crystal; space group; system; method; remark; result
Ni2PdSb6; P-31m; -; DFT-r2SCAN; -; "electrons per atom (filled shells, Ni 3d) 8.9; band centre from the Fermi level (filled shells, Ni 3d) -2.60 eV; electrons per atom (filled shells, Pd 4d) 9.2; band centre from the Fermi level (filled shells, Pd 4d) -3.80 eV; electrons per atom (filled shells, Sb 5s) 1.7; band centre from the Fermi level (filled shells, Sb 5s) -9.42 eV"
C2H7N7; Pnma; -; r²SCAN+rVV10; -; "electron density of states mass 4.9 m_e; effective density of conduction states at 300 K 2.7e+20 per cm³; distance to the next conduction band 0.00 eV; hole mass 7.3 m_e; hole density of states mass 14 m_e; effective density of valence states at 300 K 1.3e+21 per cm³"
Ca2CrO4; I4/mmm; spins alternating (001) planes; DFT-HSE06; -; largest spin moment on one atom 1.874 μB
Co4Mn3Si; I4/mmm; (101) facet, top layer a half-occupied layer of Co, then Si; DFT-r2SCAN; -; work function 4.51 eV
Gd5OSn3; I4/mcm; -; DFT-r2SCAN; -; volume 26.4 Å³ per atom
Ba2CF2O3; Pbcn; -; DFT-r2SCAN; without LO-TO splitting; top optical phonon 1483 cm⁻¹
ScHf2InN; P4/mmm; -; DFT-r2SCAN; -; "field gradient Vzz (N) 1.21 ×10²¹ V/m²; field gradient's asymmetry (N) 0.00; quadrupole coupling size (N) 0.600 MHz; highest NQR line (N) 0.450 MHz"
InAs/Al0.6875Ga0.3125As0.5Sb0.5 heterojunction, coherently strained to (110)-oriented InP; -; -; HSE06 + spin-orbit coupling; -; "electron barrier from the first layer into the second 1.06 eV; hole barrier from the first layer into the second 0.0884 eV; calculated first layer's gap 0.375 eV; calculated second layer's gap 1.53 eV"
Ag2CdGeSe3Te; Cm; V_{Ge} center; r²SCAN+rVV10 with HSE06 band edges; further charges may be stable; "transition level above valence band (+2/+1) 0.28 eV; transition level below conduction band (+2/+1) 0.41 eV"
CsBrF2; P63/mmc; -; BEEF-vdW; without LO-TO splitting; top optical phonon 461 cm⁻¹
In2RhSc3; Cmmm; -; DFT-r2SCAN; -; resistivity times mean free path along worst axis 29.5 ×10⁻¹⁶ Ω m²
Sc2OsZn; P4/mmm; -; DFT-r2SCAN; -; "permittivity at 633 nm (ε1) 7.0; permittivity at 633 nm (ε2) 21"
Rb2Ba6Sb5HO; I4/mcm; at 300 K; r²SCAN+rVV10; -; "median free path (heat carriers) 20 nm; median speed (heat carriers) 1.7 km/s; median lifetime (heat carriers) 10 ps"
Rb2Mo3O9(SeO3); P63; (0001) surface, ending in Se over RbO3, from the bulk band edges; DFT-HSE06; -; surface ionization energy 6.71 eV
Ir4Y5Zn; P4/mmm; -; DFT-r2SCAN; -; resistivity times mean free path along worst axis 37.2 ×10⁻¹⁶ Ω m²
Cs2DySe4Tm; P2/m; -; r²SCAN+rVV10; -; mean electron mass 0.45 electron masses
Ca2Ga4Pt5; Fmmm; -; DFT-r2SCAN; -; "colour CIELAB (L*) 81; colour CIELAB (a*) -1; colour CIELAB (b*) 7; colour CIELAB (C*) 7"
AuBaBi2; Cmcm; -; r²SCAN+rVV10; -; "states at the Fermi level per eV per atom of its element (Ba 5d) 0.26; states at the Fermi level per eV per atom of its element (Au 5d) 0.12; states at the Fermi level per eV per atom of its element (Bi 6s) 0.035; states at the Fermi level per eV per atom of its element (Bi 6p) 0.48"
GaInO4Zn; P2/m; Hf_{In}-V_{Ga} associate, compositionally ordered alloy; DFT-r2SCAN; "Hf_In–v_Ga can rearrange into a lower defect; v_Ga can rearrange into a lower defect"; binding energy (positive if they attract) (Hf_In(+1) + v_Ga(-3) → Hf_In–v_Ga(-2)) 1.13 eV
Ca2Zr3O8; C2/m; Ca vacancy; r²SCAN with HSE06 band edges; further charges may be stable; "transition level above valence band (+3/-1) 1.15 eV; transition level below conduction band (+3/-1) 4.24 eV; transition level above valence band (-1/-2) 1.45 eV; transition level below conduction band (-1/-2) 3.94 eV"
SrNi4In6; I-42m; -; DFT-r2SCAN; -; "elastic constant (C11) 164 GPa; elastic constant (C12) 34.4 GPa; elastic constant (C13) 56.6 GPa; elastic constant (C33) 156 GPa; elastic constant (C44) 49.9 GPa; elastic constant (C66) 33.1 GPa"
Bi2ZnTiO6; I4mm; -; DFT-r2SCAN; -; "mean Bader basin volume (Bi) 18.9 Å³; mean Bader basin volume (Zn) 9.9 Å³; mean Bader basin volume (Ti) 7.2 Å³; mean Bader basin volume (O) 13.1 Å³"
NiSrZn3; Cmcm; -; DFT-r2SCAN; -; "absorption of a small sphere in water (400 to 700 nm) 18 μm²/μm³; absorption of a small sphere in water (700 to 1350 nm) 5.2 μm²/μm³"
LiTl2MnBr6; P21/c; -; r²SCAN+U+rVV10; -; volume 28.0 Å³ per atom